Task: estimate the r²SCAN result for cubic La-Sc-Ag-Ga compound LaScAgGa [F-43m, no. 216].
Answer: ω_p 2.54 eV, root-mean-square Fermi velocity 2.75 ×10⁵ m/s and figure of merit ρ_0λ 23.3 ×10⁻¹⁶ Ω m²

Task: estimate the r²SCAN result for tetragonal silver gallium aluminum sulfide AgGaAl₄S₈ [P-42m, no. 111].
Answer: ordinary refractive index 2.194 and refractive index for light polarized along the c axis 2.230

Task: estimate the HSE result for triclinic lanthanum copper plutonium sulfide LaCuPuS₄ [P-1, no. 2].
Answer: computed direct gap E_g^dir 1.60 eV

Task: estimate the r²SCAN result for monoclinic Sr-La-Ir compound SrLa₈Ir₅ [C2/m, no. 12].
Answer: magnetization M 0.00 μ_B/atom

Q: What does r2SCAN+rVV10 give for BaAu2GeS4 [I222]?
A: The mean Ba Bader volume is 27.8 Å^3, the mean Au Bader volume is 25.8 Å^3, the mean Ge Bader volume is 12.7 Å^3 and the mean S Bader volume is 26.3 Å^3.

Task: estimate the r²SCAN result for Zr2Au3 [P4/nmm].
Answer: volume magnetization μ_0M 0.030 T and DOS spin polarization at E_F 19 %

Task: estimate the r²SCAN result for monoclinic rubidium thallium fluoride RbTl₂F₈ [C2/m, no. 12].
Answer: magnetization M 0.09 μ_B/atom

Task: estimate the HSEsol result for tetragonal Fe₂Sr₃O₄Br₂ [I4/mmm, no. 139] (cell parameters taken from Sr₃Fe₂O₄Cl₂).
Answer: max. atomic spin moment m_s 3.673 Bohr magnetons

Task: estimate the r²SCAN result for CaIrO3-type Al₂O₃.
Answer: energy above hull (E_hull) 294 meV atom⁻¹, atomization energy per atom 6.16 eV atom⁻¹ and mass density 4.14 g/cm3
As measured, Al2O3 (phase not stated) has a cohesive energy of 3081.9 kJ/mol (atomization enthalpy from thermochemical formation enthalpies) and a density of 3.98 g/cm³ (ceramic, 99.5% Al2O3).

Task: estimate the r²SCAN result for Sc4Ga3Al [Pmm2].
Answer: principal EFG component V_zz at the Al site 0.82 ×10²¹ V/m², asymmetry parameter η of the Al EFG tensor 0.30, magnitude of the Al quadrupole coupling constant 2.91 MHz and highest nuclear quadrupole resonance frequency of aluminum 0.858 MHz

Q: What does r2SCAN+SOC give for mobile holes (h⁺) in cubic TbBa₂SbO₆ [Fm-3m, no. 225]?
A: The thermoelectric power at 600 K and a carrier density of 1e+18 cm⁻³ is 818 uV/K, the thermoelectric power at 600 K and a carrier density of 1e+19 cm⁻³ is 620 uV/K, the thermoelectric power at 600 K and a carrier density of 1e+20 cm⁻³ is 422 uV/K and the thermoelectric power at 600 K and a carrier density of 1e+21 cm⁻³ is 224 uV/K.

Task: estimate the r²SCAN result for rhombohedral barium tungsten oxide Ba₃W₂O₉ [R-3c, no. 167].
Answer: principal EFG component V_zz at the Ba site -2.24 ×10²¹ V/m², asymmetry parameter η of the Ba EFG tensor 0.79, magnitude of the Ba quadrupole coupling constant 12.8 MHz, highest nuclear quadrupole resonance frequency of barium 7.01 MHz, principal EFG component V_zz at the W site 21.0 ×10²¹ V/m² and asymmetry parameter η of the W EFG tensor 0.00